{"formula": "Bi₃SbTe₄S₂", "sg": "Pm, no. 6", "xc": "r2SCAN+D3(BJ)", "conventional cell volume (Z = 1) [Å³]": 313.8, "volume per atom [Å³]": 31.38}
{"formula": "Nb₂WSi₆", "sg": "C222, no. 21", "xc": "GGA-PBEsol", "conventional cell volume (18 atoms) [Å³]": 251.9, "volume per atom [Å³]": 14.00}
{"formula": "half-Heusler LiCdAs", "sg": "F-43m", "xc": "r²SCAN", "conventional cell volume [Å³]": 247.4, "number of atoms in the cell": 12}
{"formula": "Mo₂Ir₃Zn", "sg": "P4/mmm, no. 123", "xc": "GGA-PBEsol", "conventional cell volume (6 atoms) [Å³]": 85.45}
{"formula": "NbVCN", "sg": "P3m1, no. 156", "xc": "GGA-PBEsol", "unit-cell volume (4 atoms) [Å³]": 39.43}
{"formula": "HfTiVS6", "sg": "P312", "xc": "rev-vdW-DF2", "cell volume V [Å³]": 172.5, "number of formula units Z": 1, "volume per atom [Å³]": 19.17}
{"formula": "Mg₂B", "sg": "P3̄m1, no. 164", "xc": "r²SCAN", "cell volume [Å³]": 94.98, "number of atoms in the cell": 6}
{"formula": "BaMgIn₃", "sg": "I4̄m2, no. 119", "xc": "r²SCAN", "conventional cell volume [Å³]": 295.1, "number of formula units Z": 2, "volume per atom [Å³]": 29.51}
{"formula": "NiGa₇Al₈Sb₁₆", "sg": "P1, no. 1", "xc": "GGA-PBEsol", "unit cell volume [Å³]": 910.4, "number of atoms in the cell": 32, "volume per atom [Å³]": 28.45}
{"formula": "MoPF", "sg": "P-6m2", "xc": "rev-vdW-DF2", "cell volume V [Å³]": 89.28, "number of formula units Z": 2}
{"formula": "AuRhO₂", "sg": "P6₃/mmc, no. 194", "xc": "N12", "volume of the unit cell [Å³]": 100.5, "number of formula units Z": 2}
{"formula": "TiNb2Br7", "sg": "I4/mmm", "xc": "r2SCAN+D4", "unit cell volume (Z = 4) [Å³]": 1133}
{"formula": "InGaScAs3", "sg": "I4mm", "xc": "GGA-PBE", "volume of the unit cell [Å³]": 269.7, "number of formula units Z": 2}
{"formula": "Pb₂TeO₆", "sg": "P3̄1c, no. 163", "xc": "r²SCAN", "unit cell volume (18 atoms) [Å³]": 276.5}
{"formula": "Rh₄Zn₃As", "sg": "P4/mmm, no. 123", "xc": "r²SCAN", "unit cell volume [Å³]": 107.4, "number of atoms in the cell": 8}
{"formula": "SmScS₃", "sg": "Cmcm, no. 63", "xc": "r2SCAN+rVV10", "volume of the conventional unit cell [Å³]": 420.4, "number of formula units Z": 4, "volume per atom [Å³]": 21.02}
{"formula": "Lu3O2F5", "sg": "Pnma", "xc": "r²SCAN", "cell volume V [Å³]": 490.0, "number of atoms in the cell": 40}
{"formula": "CdHfN₂", "sg": "P3m1, no. 156", "xc": "SevenNet-l3i5 (machine-learned potential)", "cell volume V [Å³]": 55.17, "number of atoms in the cell": 4}
{"formula": "RuN3Cl2", "sg": "P-1", "xc": "r2SCAN+rVV10", "volume of the unit cell [Å³]": 217.6, "number of formula units Z": 2}
{"formula": "CrNbI₆", "sg": "R3, no. 146", "xc": "r²SCAN", "unit cell volume (hexagonal axes, Z = 3) [Å³]": 919.4}
{"formula": "Li₂MgCoN₂", "sg": "R3m, no. 160", "xc": "SevenNet-l3i5 (machine-learned potential)", "remark": "not the ground state", "cell volume V (hexagonal axes) [Å³]": 173.8, "number of formula units Z": 3}
{"formula": "delafossite YCuO2", "sg": "R-3m", "xc": "GGA-PBEsol", "remark": "doubtful: it relaxed to a cell whose proportions differ from the given one's by over 8%", "volume of the unit cell (hexagonal axes) [Å³]": 180.6, "number of formula units Z": 3, "volume per atom [Å³]": 15.05}
{"formula": "AuAg₇InSn", "sg": "Pm, no. 6", "xc": "vdW-DF-C09", "unit cell volume [Å³]": 182.5, "number of formula units Z": 1}
{"formula": "CdSc₃N", "sg": "Pm3̄m, no. 221", "xc": "HSE", "unit cell volume [Å³]": 88.35, "number of atoms in the cell": 5}
{"formula": "Li₂InAlS₂Se₂", "sg": "C2, no. 5", "xc": "r²SCAN", "cell volume V (16 atoms) [Å³]": 366.8}
{"formula": "Ca2YAg3", "sg": "Cmmm", "xc": "r²SCAN", "unit cell volume [Å³]": 293.8, "number of atoms in the cell": 12}
{"formula": "CuHS", "sg": "P21/m", "xc": "r²SCAN", "unit cell volume (Z = 2) [Å³]": 101.2}
{"formula": "cubic CsSnCl₃", "sg": "Pm3̄m, no. 221", "xc": "r2SCAN+rVV10", "conventional cell volume [Å³]": 168.2, "number of atoms in the cell": 5}
{"formula": "CsTl₂NpBr₆", "sg": "P2₁/c, no. 14", "xc": "r2SCAN+U", "unit cell volume [Å³]": 818.8, "number of formula units Z": 2}
{"formula": "IrRh₃", "sg": "Pm3̄m, no. 221", "xc": "vdW-DF3-opt1", "volume of the unit cell [Å³]": 55.35, "number of formula units Z": 1}
{"formula": "CsAuZnSe₂", "sg": "Cmme, no. 67", "xc": "PET-MAD-S 1.6 (machine-learned potential)", "volume of the unit cell (20 atoms) [Å³]": 585.8, "volume per atom [Å³]": 29.29}
{"formula": "Ca2MnGe2", "sg": "Cmcm", "xc": "GGA-PBE", "cell volume V [Å³]": 451.6, "number of atoms in the cell": 20}